## BeV2O6 (C2, monoclinic)
r2SCAN results
cell volume (18 atoms): 211.0 Å³

## zinc-blende mercury selenide (F-43m, cubic)
r²SCAN+rVV10 results
volume of the conventional unit cell: 232.0 Å³
number of formula units Z: 4

## Lu3Zn4Si2 (P-62m, hexagonal)
r²SCAN+SOC results
cell volume (Z = 1): 158.4 Å³

## La2Ir4GePb3 (P-4m2, tetragonal)
PBEsol results
volume of the conventional unit cell: 218.5 Å³
number of formula units Z: 1

## W3Al (Pm-3n, cubic)
r2SCAN results
unit cell volume (Z = 2): 122.9 Å³
volume per atom: 15.36 Å³

## Ag2MgSiSe3S (Cm, monoclinic)
r2SCAN results
conventional cell volume (Z = 2): 387.7 Å³

## Zn2Si3P4 (I4_1/amd, tetragonal)
r2SCAN results
conventional cell volume: 686.9 Å³
number of atoms in the cell: 36
volume per atom: 19.08 Å³

## MoB4 (molybdenum tetraboride) (Immm, orthorhombic)
PET-MAD-S 1.6 (machine-learned potential) results
cell volume: 83.95 Å³
number of formula units Z: 2
volume per atom: 8.395 Å³

## C11H14N4O7 (P-1, triclinic)
r²SCAN+rVV10 results
unit cell volume (Z = 2): 627.8 Å³

## Mo3Al (Immm)
EAM (force field) results
unit cell volume (Z = 2): 129.0 Å³

## BaSr3Pt2 (C2/m)
r²SCAN+rVV10 results
volume of the unit cell: 945.4 Å³
number of atoms in the cell: 24

## La5RuSn3 (P6_3/mcm, hexagonal)
r2SCAN results
unit cell volume: 571.3 Å³
number of formula units Z: 2